Calculated properties

Q: What does GGA-PBEsol give for BaAgBiS3 (space group P21/m)?
A: The conventional cell volume is 304.5 Å³, the number of atoms in the cell is 12 and the volume per atom is 25.38 Å³.

Q: What does r²SCAN give for PrHI2 (space group R3m, No. 160)?
A: The unit cell volume (hexagonal axes) is 366.7 Å³ and the number of atoms in the cell is 12.

Task: estimate the rev-vdW-DF2 result for GaIn5Se4S2 (space group Cm, No. 8).
Answer: conventional cell volume (Z = 2) 671.6 Å³ and volume per atom 27.98 Å³

Q: What does r²SCAN+U give for cadmium chromium protactinium oxide (CdCr2PaO8) (space group I-4m2, No. 119)?
A: The unit cell volume is 315.8 Å³ and the number of atoms in the cell is 24.

Task: estimate the MS1 result for calcium scandium nitride (Ca2ScN3) (space group Immm, No. 71).
Answer: cell volume V 168.5 Å³ and number of atoms in the cell 12

Task: estimate the SevenNet-0+D3(BJ) (machine-learned potential) result for ZnIn2Se4 (zinc indium selenide) (space group R3m, No. 160).
Answer: volume of the unit cell (hexagonal axes) 554.5 Å³ and number of atoms in the cell 21

Task: estimate the r²SCAN+rVV10 result for Zn5ClO31N9 (space group P1, No. 1).
Answer: cell volume 508.8 Å³ and number of formula units Z 1

Task: estimate the r²SCAN result for MgCo2S4 (magnesium cobalt sulfide) (space group Fd-3m, No. 227).
Answer: unit cell volume 927.9 Å³, number of formula units Z 8 and volume per atom 16.57 Å³

Task: estimate the HSE result for tin mercury zinc sulfide (Sn2Hg2ZnS5) (space group R3m, No. 160).
Answer: unit cell volume (hexagonal axes, 30 atoms) 840.7 Å³ and volume per atom 28.02 Å³

Task: estimate the DFT-LDA result for Sb (antimony) (space group P4/mmm, No. 123).
Answer: cell volume 28.79 Å³ and number of atoms in the cell 1

Task: estimate the N12 result for LaSi4C4 (space group P-6m2, No. 187).
Answer: conventional cell volume (Z = 1) 160.1 Å³

Task: estimate the r²SCAN+rVV10 result for MgSO3·5H2O (space group P1, No. 1).
Answer: volume of the unit cell 161.8 Å³ and number of atoms in the cell 20

Q: What does r²SCAN+D3(BJ) give for Bi2Se2Te (space group C2/m, No. 12)?
A: The conventional cell volume (Z = 2) is 308.9 Å³.

Q: What does r²SCAN give for the Ti-Ni-Pt compound Ti2NiPt (space group P4/mmm, No. 123)?
A: The volume of the conventional unit cell is 57.32 Å³ and the number of formula units Z is 1.

Q: What does GGA-PBEsol give for the Ba-Co-Cu compound BaCo2Cu (space group Cm, No. 8)?
A: The unit-cell volume is 154.1 Å³ and the number of atoms in the cell is 8.

Task: estimate the GGA-PBEsol result for InGeSb (space group R3m, No. 160).
Answer: unit-cell volume (hexagonal axes) 234.4 Å³ and number of formula units Z 3

Q: What does PBE+D3(BJ) give for HfSSe (space group R3m)?
A: The unit cell volume (hexagonal axes) is 203.8 Å³ and the number of formula units Z is 3.

Q: What does PW91 give for NiRu3GeSi3 (space group Pm, No. 6)?
A: The cell volume V (Z = 1) is 111.0 Å³.

Task: estimate the r²SCAN result for calcium beryllium iridium oxide (CaBeIrO5) (space group C2/c, No. 15).
Answer: unit cell volume (32 atoms) 352.3 Å³

Task: estimate the PET-OMat-S (machine-learned potential) result for Ag2Cs3Cl3Br2 (space group I4/mmm, No. 139).
Answer: cell volume (20 atoms) 769.1 Å³ and volume per atom 38.45 Å³

Q: What does GGA-PBE give for tungsten arsenide (WAs) (space group P6_3mc, No. 186)?
A: The unit cell volume (Z = 2) is 70.19 Å³.

Q: What does r²SCAN+rVV10 give for titanium tantalum nitride (TiTaN3) (space group C2/m, No. 12)?
A: The volume of the conventional unit cell (20 atoms) is 239.6 Å³ and the volume per atom is 11.98 Å³.

Task: estimate the LDA+SOC result for B2 AlRu (space group Pm-3m).
Answer: unit-cell volume (Z = 1) 25.95 Å³ and volume per atom 12.98 Å³

Task: estimate the MACE-MPA-0 (machine-learned potential) result for gamma′-tetrairon nitride.
Answer: unit cell volume (5 atoms) 53.88 Å³